{"formula": "CsNiAs", "sg": "Pnma, No. 62", "xc": "r²SCAN", "unit cell volume (12 atoms) [Å³]": 368.3}
{"formula": "CoAsO4", "sg": "I41md, No. 109", "xc": "r²SCANh", "unit cell volume [Å³]": 211.4, "number of atoms in the cell": 24}
{"formula": "LaAgPt2Al2", "sg": "Cccm, No. 66", "xc": "r²SCAN", "unit cell volume [Å³]": 451.7, "number of formula units Z": 4}
{"formula": "AgZr6Sn", "sg": "P-6m2, No. 187", "xc": "MS-B86bl", "unit cell volume (8 atoms) [Å³]": 174.3, "volume per atom [Å³]": 21.78}